Computed values

According to r2SCAN, PdCu4Ag (F-43m, #216) has a volume of the unit cell of 313.9 Å³, a number of formula units Z of 4 and a volume per atom of 13.08 Å³.

According to r2SCAN, TiMnPd2 (P4/mmm, #123) has a volume of the unit cell (4 atoms) of 59.40 Å³.

According to PET-MAD-S 1.6+D3(BJ) (machine-learned potential), Ba3W2O9 (R-3m, #166) has a volume of the unit cell (hexagonal axes) of 589.2 Å³ and a number of formula units Z of 3.

According to PBE, HfGeO4 (hafnium germanate) (I-4m2, #119) has a volume of the unit cell (12 atoms) of 155.0 Å³ and a volume per atom of 12.92 Å³.